Computed values

formula	symmetry	system	method	atomic volume [Å³/atom]
Zr2Co2NiIr	No. 12	-	DFT-PBEsol	14.1
PdPt3Ag	No. 15	-	DFT-r2SCAN	15.5
RhSeF	P3m1	-	r2SCAN+rVV10	16.1
Cs2GeF2Cl4	I4/mmm	-	DFT-r2SCAN	28.4
Mg2YSi2	No. 123	(001) plane strained biaxially by +0.8%	DFT-r2SCAN	20.4
K2CaCdSb2	No. 115	-	r2SCAN+rVV10	34.0
InGaZnO4 (IGZO)	No. 160	P = 8 GPa	DFT-PBEsol	11.2
CeHfO4	No. 227	-	DFT-r2SCAN	12.1